Simulation summary

Compound & Space group & Method & Result & observed \\
\hline
ordered NiGa0.8Al0.2 & P4/mmm & DFT-r2SCAN & energy above hull (E_hull) 31 meV atom⁻¹; cohesive energy 4.25 eV per atom; density of states at the Fermi level 0.40 per eV per atom; unrenormalized Sommerfeld coefficient γ0 1.90 mJ/(mol K²); ρ_calc 8.38 g/cm³ & - \\
PdIr4La2Ge3 & P-4m2 & DFT-r2SCAN & energy above hull (E_hull) 54 meV atom⁻¹; cohesive energy 5.97 eV per atom; density of states at the Fermi level 0.42 per eV per atom; unrenormalized Sommerfeld coefficient γ0 10.0 mJ/(mol K²); ρ_calc 12.11 g/cm³; ΔEf with SOC -0.751 eV per atom & - \\
PtPd9Hf2 & P4/mmm & DFT-r2SCAN & energy above hull (E_hull) 53 meV atom⁻¹; cohesive energy 5.22 eV per atom; density of states at the Fermi level 0.53 per eV per atom; unrenormalized Sommerfeld coefficient γ0 14.9 mJ/(mol K²); ρ_calc 13.42 g/cm³; ΔEf with SOC -0.612 eV per atom & - \\
PtPd3Ni2 & C2/m & DFT-r2SCAN & energy above hull (E_hull) 19 meV atom⁻¹; cohesive energy 4.59 eV per atom; density of states at the Fermi level 0.77 per eV per atom; unrenormalized Sommerfeld coefficient γ0 10.86 mJ/(mol K²); ρ_calc 12.69 g/cm³; ΔEf with SOC -0.036 eV per atom & - \\
Hg2Rh & P4/mmm & DFT-r2SCAN & energy above hull (E_hull) 9 meV atom⁻¹; cohesive energy 2.18 eV per atom; density of states at the Fermi level 0.31 per eV per atom; unrenormalized Sommerfeld coefficient γ0 2.16 mJ/(mol K²); ρ_calc 13.14 g/cm³; ΔEf with SOC -0.092 eV per atom & formation enthalpy = -13.6 kcal/mol (vapour pressure) \\
Sr2Mg5As3N2 & I4/mmm & DFT-r2SCAN & energy above hull (E_hull) 103 meV atom⁻¹; cohesive energy 3.51 eV per atom; density of states at the Fermi level 0.35 per eV per atom; unrenormalized Sommerfeld coefficient γ0 9.7 mJ/(mol K²); ρ_calc 4.06 g/cm³ & - \\
La4Sb2TeS & Imma & r2SCAN+rVV10 & energy above hull (E_hull) 61 meV atom⁻¹; cohesive energy 5.32 eV per atom; density of states at the Fermi level 0.41 per eV per atom; unrenormalized Sommerfeld coefficient γ0 7.60 mJ/(mol K²); ρ_calc 6.19 g/cm³; ΔEf with SOC -1.810 eV per atom & - \\
Y8GaSn2 & C2/m & DFT-r2SCAN & energy above hull (E_hull) 121 meV atom⁻¹; cohesive energy 4.30 eV per atom; density of states at the Fermi level 0.85 per eV per atom; unrenormalized Sommerfeld coefficient γ0 22.1 mJ/(mol K²); ρ_calc 5.30 g/cm³; ΔEf with SOC -0.450 eV per atom & - \\
Pd6CoFe & P4/mmm & DFT-r2SCAN & energy above hull (E_hull) 36 meV atom⁻¹; cohesive energy 4.32 eV per atom; density of states at the Fermi level 0.67 per eV per atom; unrenormalized Sommerfeld coefficient γ0 12.64 mJ/(mol K²); ρ_calc 10.91 g/cm³ & - \\
Co6NbTi5 & Immm & DFT-r2SCAN & energy above hull (E_hull) 11 meV atom⁻¹; cohesive energy 5.20 eV per atom; density of states at the Fermi level 0.68 per eV per atom; unrenormalized Sommerfeld coefficient γ0 19.2 mJ/(mol K²); ρ_calc 7.00 g/cm³ & - \\
Pd3SrSb2 & C2/m & DFT-r2SCAN & energy above hull (E_hull) 0.0 meV atom⁻¹; cohesive energy 3.97 eV per atom; density of states at the Fermi level 0.45 per eV per atom; unrenormalized Sommerfeld coefficient γ0 6.42 mJ/(mol K²); ρ_calc 8.33 g/cm³; ΔEf with SOC -0.763 eV per atom & - \\
CaAs3 & P-1 & DFT-r2SCAN & energy above hull (E_hull) 0.0 meV atom⁻¹; cohesive energy 3.35 eV per atom; density of states at the Fermi level 0.019 per eV per atom; unrenormalized Sommerfeld coefficient γ0 0.16 mJ/(mol K²); ρ_calc 4.69 g/cm³ & density = 4.78 g/cm³ (CaP3 type, X-ray density, X-ray diffraction) \\
CuRh5W4 & Pmmm & DFT-r2SCAN & energy above hull (E_hull) 72 meV atom⁻¹; cohesive energy 6.42 eV per atom; density of states at the Fermi level 0.60 per eV per atom; unrenormalized Sommerfeld coefficient γ0 14.2 mJ/(mol K²); ρ_calc 15.26 g/cm³; ΔEf with SOC -0.114 eV per atom & - \\
Mg4Rh2SnSi & P-6m2 & DFT-r2SCAN & energy above hull (E_hull) 59 meV atom⁻¹; cohesive energy 3.68 eV per atom; density of states at the Fermi level 0.25 per eV per atom; unrenormalized Sommerfeld coefficient γ0 4.80 mJ/(mol K²); ρ_calc 5.18 g/cm³; ΔEf with SOC -0.477 eV per atom & - \\
BiGa2Ba5 & I4/mcm & DFT-r2SCAN & energy above hull (E_hull) 0.0 meV atom⁻¹; cohesive energy 2.91 eV per atom; density of states at the Fermi level 0.45 per eV per atom; unrenormalized Sommerfeld coefficient γ0 8.48 mJ/(mol K²); ρ_calc 5.17 g/cm³; ΔEf with SOC -0.631 eV per atom & - \\
SnPd14Cr & P4/mmm & DFT-r2SCAN & energy above hull (E_hull) 16 meV atom⁻¹; cohesive energy 4.17 eV per atom; density of states at the Fermi level 1.26 per eV per atom; unrenormalized Sommerfeld coefficient γ0 47.5 mJ/(mol K²); ρ_calc 11.38 g/cm³; ΔEf with SOC -0.163 eV per atom & - \\